Calculated properties

PBEsol, with HSE06's band energies run on tetragonal CsSH [I4/m, #87] finished: share of electron resistivity from LA and TA phonon scattering (nearest 5%) = 5 %, electron momentum relaxation time = 6 fs, μn from full matrix elements, maximum over axes = 20 cm2/V·s, magnitude of the Seebeck coefficient at an electron concentration of 10¹⁸ cm⁻³ in that model = 440 μV K⁻¹, m*_DOS (electrons, HSE06 bands) = 0.71 mₑ, electron mobility perpendicular to the c axis in a tetragonal, trigonal or hexagonal crystal = 20 cm2/V·s
PBEsol, with HSE06's band energies run on tetragonal ordered AlSb0.5As0.5 [P-4m2, #115] finished: share of electron resistivity from LA and TA phonon scattering (nearest 5%) = 10 %, electron momentum relaxation time = 210 fs, μn from full matrix elements, maximum over axes = 1700 cm2/V·s, magnitude of the Seebeck coefficient at an electron concentration of 10¹⁸ cm⁻³ in that model = 240 μV K⁻¹, m*_DOS (electrons, HSE06 bands) = 0.20 mₑ, electron mobility perpendicular to the c axis in a tetragonal, trigonal or hexagonal crystal = 1700 cm2/V·s